{"formula": "MgZrOs2C4", "sg": "P4mm", "xc": "PBE", "volume of the unit cell [Å³]": 98.21, "number of formula units Z": 1}
{"formula": "Nb4MoCo3", "sg": "P4/mmm", "xc": "PBEsol", "unit cell volume [Å³]": 115.0, "number of formula units Z": 1, "volume per atom [Å³]": 14.38}
{"formula": "CaGa2As2O7", "sg": "R32", "xc": "r2SCAN", "unit cell volume (hexagonal axes, 36 atoms) [Å³]": 546.8, "volume per atom [Å³]": 15.19}
{"formula": "InVC2", "sg": "P6_3mc", "xc": "PET-OMAD-S (machine-learned potential)", "conventional cell volume (8 atoms) [Å³]": 108.7}
{"formula": "Al5PAs4", "sg": "R3m", "xc": "GFN1-xTB (tight binding)", "cell volume (hexagonal axes) [Å³]": 647.6, "number of formula units Z": 3}
{"formula": "Ca2TiO4", "sg": "I4/mmm", "xc": "PBEsol+U", "cell volume V (14 atoms) [Å³]": 174.2}
{"formula": "Cu3In", "sg": "P6_3/mmc", "xc": "SevenNet-0 (machine-learned potential)", "cell volume [Å³]": 114.6, "number of formula units Z": 2}
{"formula": "Na2In2SiS6", "sg": "Cc", "xc": "r2SCAN+rVV10", "unit-cell volume [Å³]": 1079, "number of atoms in the cell": 44}
{"formula": "Ca2Rh", "sg": "C2/m", "xc": "r2SCAN", "unit cell volume [Å³]": 320.8, "number of atoms in the cell": 12}
{"formula": "LiLa3Se5", "sg": "P6_3/mcm", "xc": "r2SCAN", "unit cell volume (18 atoms) [Å³]": 456.5, "volume per atom [Å³]": 25.36}
{"formula": "Cs2PtAs2", "sg": "Cmcm", "xc": "B3LYP", "volume of the conventional unit cell (Z = 4) [Å³]": 754.4}
{"formula": "PbAl2ZrO6", "sg": "P-3m1", "xc": "SevenNet-l3i5 (machine-learned potential)", "cell volume (Z = 1) [Å³]": 126.4, "volume per atom [Å³]": 12.64}
{"formula": "Ca3Al2Si3O12 garnet", "xc": "r2SCAN", "volume of the conventional unit cell (Z = 8) [Å³]": 1662}
{"formula": "ScHfRh6", "sg": "P4/mmm", "xc": "PBEsol", "volume of the unit cell (Z = 1) [Å³]": 118.1}
{"formula": "Rh6Mg4InGa", "sg": "I4/mmm", "xc": "HSE06", "unit cell volume [Å³]": 353.9, "number of formula units Z": 2}
{"formula": "Sr3Ga2SnSi", "sg": "Imm2", "xc": "PET-OMAD-S (machine-learned potential)", "unit cell volume (14 atoms) [Å³]": 392.6, "volume per atom [Å³]": 28.04}
{"formula": "Y2Ga2Se", "sg": "C2/m", "xc": "PET-MAD-S 1.6 (machine-learned potential)", "cell volume (Z = 2) [Å³]": 223.7}
{"formula": "zinc germanium nitride", "sg": "R3m", "xc": "rev-vdW-DF2", "unit cell volume (hexagonal axes) [Å³]": 140.1, "number of formula units Z": 3}
{"formula": "K2Li2SnSe4", "sg": "C2/m", "xc": "PBEsol", "unit cell volume [Å³]": 436.6, "number of formula units Z": 2, "volume per atom [Å³]": 24.26}
{"formula": "SiC", "sg": "P63/mmc", "xc": "MACE-MPA-0 (machine-learned potential)", "unit cell volume [Å³]": 36.25, "number of formula units Z": 2}
{"formula": "periclase (magnesium oxide)", "xc": "LAK", "unit-cell volume (Z = 4) [Å³]": 74.26, "volume per atom [Å³]": 9.283}
{"formula": "Ti2MoNbRu4", "sg": "P4/mmm", "xc": "HSEsol+SOC", "volume of the unit cell (8 atoms) [Å³]": 114.9}
{"formula": "galena (PbS)", "sg": "Fm-3m", "xc": "PBE", "volume of the unit cell [Å³]": 216.8, "number of formula units Z": 4}
{"formula": "Fe3Co4Si", "sg": "I4_1/amd", "xc": "PBEsol", "cell volume V (32 atoms) [Å³]": 344.7}